First-principles data

compound & space group & functional & result \\
\hline
ordered Ga$_{0.75}$Al$_{0.25}$P$_{0.75}$Sb$_{0.25}$ & Pmm2, No. 25 & PBE & volume of the conventional unit cell (8 atoms) 184.6 Å³ \\
ScIrGa & Pnma, No. 62 & r²SCAN & volume of the conventional unit cell (Z = 4) 203.5 Å³ \\
Ag$_3$PO$_4$ (silver phosphate) & P$\bar{4}$3n, No. 218 & MACE-MPA-0 (machine-learned potential) & volume of the conventional unit cell 229.8 Å³; number of atoms in the cell 16; volume per atom 14.36 Å³ \\
L10 NiCu & - & PBE & volume of the conventional unit cell (2 atoms) 22.69 Å³ \\
BP (boron phosphide) & P6$_3$/mmc, No. 194 & LDA & volume of the conventional unit cell (Z = 2) 61.23 Å³ \\
Ga$_4$Al$_3$PAs$_6$ & R3m, No. 160 & PBE+D4 & volume of the conventional unit cell (hexagonal axes, Z = 3) 945.1 Å³ \\
Ag$_7$Sn & Fm$\bar{3}$m, No. 225 & PBEsol & volume of the conventional unit cell 555.1 Å³; number of atoms in the cell 32; volume per atom 17.35 Å³ \\
MnRuAl & P3m1, No. 156 & r²SCAN & volume of the conventional unit cell 80.58 Å³; number of formula units Z 2; volume per atom 13.43 Å³ \\